Simulation summary

Task: estimate the r²SCAN result for BaScSe2F (P4/mmm, No. 123).
Answer: vibrational entropy at 50 K 24.5 J/(mol K), vibrational entropy at 100 K 69.5 J/(mol K), vibrational entropy at 200 K 137.5 J/(mol K), vibrational entropy at 298 K 183.0 J/(mol K), vibrational entropy at 600 K 267.0 J/(mol K) and vibrational entropy at 1000 K 330.0 J/(mol K)

Task: estimate the r²SCAN result for ScFeC2 (P4/nmm, No. 129).
Answer: vibrational entropy at 50 K 2.0 J/(mol K), vibrational entropy at 100 K 11.6 J/(mol K), vibrational entropy at 200 K 40.8 J/(mol K), vibrational entropy at 298 K 67.2 J/(mol K), vibrational entropy at 600 K 125.2 J/(mol K) and vibrational entropy at 1000 K 173.2 J/(mol K)

Q: What does r²SCAN give for Am2Ge2O7 (Fd-3m)?
A: The vibrational entropy at 50 K is 16 J/(mol K), the vibrational entropy at 100 K is 55 J/(mol K), the vibrational entropy at 200 K is 141 J/(mol K), the vibrational entropy at 298 K is 217 J/(mol K), the vibrational entropy at 600 K is 383 J/(mol K) and the vibrational entropy at 1000 K is 517 J/(mol K).

Task: estimate the r²SCAN+U result for chromium antimonate (CrSbO4) (Cmmm, No. 65).
Answer: vibrational entropy at 50 K 2.4 J/(mol K), vibrational entropy at 100 K 15.6 J/(mol K), vibrational entropy at 200 K 52.8 J/(mol K), vibrational entropy at 298 K 89.4 J/(mol K), vibrational entropy at 600 K 175.2 J/(mol K) and vibrational entropy at 1000 K 247.2 J/(mol K)

Q: What does r²SCAN give for Cr3IrN (Pm-3m, No. 221)?
A: The vibrational entropy at 50 K is 9.0 J/(mol K), the vibrational entropy at 100 K is 38.0 J/(mol K), the vibrational entropy at 200 K is 90.5 J/(mol K), the vibrational entropy at 298 K is 130.0 J/(mol K), the vibrational entropy at 600 K is 208.5 J/(mol K) and the vibrational entropy at 1000 K is 270.0 J/(mol K).

Q: What does r²SCAN give for Ag3(SO4)F (P-43m)?
A: The vibrational entropy at 50 K is 61.2 J/(mol K), the vibrational entropy at 100 K is 127.8 J/(mol K), the vibrational entropy at 200 K is 222.3 J/(mol K), the vibrational entropy at 298 K is 288.0 J/(mol K), the vibrational entropy at 600 K is 421.2 J/(mol K) and the vibrational entropy at 1000 K is 529.2 J/(mol K).

Q: What does r²SCAN+rVV10 give for C8H22Al2F2N2O8P2 (P-1)?
A: The vibrational entropy at 50 K is 60 J/(mol K), the vibrational entropy at 100 K is 161 J/(mol K), the vibrational entropy at 200 K is 345 J/(mol K), the vibrational entropy at 298 K is 506 J/(mol K), the vibrational entropy at 600 K is 906 J/(mol K) and the vibrational entropy at 1000 K is 1316 J/(mol K).

Q: What does r²SCAN give for aluminum molybdate (Al2Mo3O12) (Pbcn, No. 60)?
A: The vibrational entropy at 50 K is 26 J/(mol K), the vibrational entropy at 100 K is 82 J/(mol K), the vibrational entropy at 200 K is 207 J/(mol K), the vibrational entropy at 298 K is 314 J/(mol K), the vibrational entropy at 600 K is 554 J/(mol K) and the vibrational entropy at 1000 K is 755 J/(mol K).
Experimentally, Al2Mo3O12 (P21/c) has a standard entropy of 286.6 J/(mol K).

Task: estimate the r²SCAN result for anatase hafnia (HfO2) (I4_1/amd, No. 141).
Answer: vibrational entropy at 50 K 4.5 J/(mol K), vibrational entropy at 100 K 15.9 J/(mol K), vibrational entropy at 200 K 40.5 J/(mol K), vibrational entropy at 298 K 61.2 J/(mol K), vibrational entropy at 600 K 105.9 J/(mol K) and vibrational entropy at 1000 K 142.2 J/(mol K)
In experiments on HfO2 (monoclinic, P21/c), the standard entropy is 59.4 J/(mol K) (298 K).

Task: estimate the r²SCAN+rVV10 result for PdBi2 (I4/mmm).
Answer: vibrational entropy at 50 K 40.8 J/(mol K), vibrational entropy at 100 K 83.7 J/(mol K), vibrational entropy at 200 K 132.9 J/(mol K), vibrational entropy at 298 K 162.3 J/(mol K), vibrational entropy at 600 K 214.5 J/(mol K) and vibrational entropy at 1000 K 252.6 J/(mol K)

Task: estimate the r²SCAN result for SrCaMgSi2O7 (P2_1, No. 4).
Answer: vibrational entropy at 50 K 16 J/(mol K), vibrational entropy at 100 K 58 J/(mol K), vibrational entropy at 200 K 145 J/(mol K), vibrational entropy at 298 K 220 J/(mol K), vibrational entropy at 600 K 386 J/(mol K) and vibrational entropy at 1000 K 528 J/(mol K)

Task: estimate the r²SCAN result for Au2InGaO6 (C2/c).
Answer: vibrational entropy at 50 K 19 J/(mol K), vibrational entropy at 100 K 62 J/(mol K), vibrational entropy at 200 K 147 J/(mol K), vibrational entropy at 298 K 216 J/(mol K), vibrational entropy at 600 K 366 J/(mol K) and vibrational entropy at 1000 K 487 J/(mol K)

Task: estimate the r²SCAN result for Ti3Ni20B6 (Fm-3m, No. 225).
Answer: vibrational entropy at 50 K 23 J/(mol K), vibrational entropy at 100 K 142 J/(mol K), vibrational entropy at 200 K 426 J/(mol K), vibrational entropy at 298 K 652 J/(mol K), vibrational entropy at 600 K 1114 J/(mol K) and vibrational entropy at 1000 K 1473 J/(mol K)

Task: estimate the r²SCAN result for MgSi2B12 (Pnma, No. 62).
Answer: vibrational entropy at 50 K 2 J/(mol K), vibrational entropy at 100 K 12 J/(mol K), vibrational entropy at 200 K 58 J/(mol K), vibrational entropy at 298 K 118 J/(mol K), vibrational entropy at 600 K 297 J/(mol K) and vibrational entropy at 1000 K 465 J/(mol K)

Task: estimate the r²SCAN result for magnesium cyanamide (MgCN2) (I-42d, No. 122).
Answer: vibrational entropy at 50 K 4.8 J/(mol K), vibrational entropy at 100 K 17.2 J/(mol K), vibrational entropy at 200 K 43.6 J/(mol K), vibrational entropy at 298 K 66.0 J/(mol K), vibrational entropy at 600 K 117.2 J/(mol K) and vibrational entropy at 1000 K 161.6 J/(mol K)

Q: What does r²SCAN+rVV10 give for CsRb3Se2 (Pmc21)?
A: The vibrational entropy at 50 K is 79.2 J/(mol K), the vibrational entropy at 100 K is 163.2 J/(mol K), the vibrational entropy at 200 K is 261.0 J/(mol K), the vibrational entropy at 298 K is 319.8 J/(mol K), the vibrational entropy at 600 K is 423.6 J/(mol K) and the vibrational entropy at 1000 K is 499.8 J/(mol K).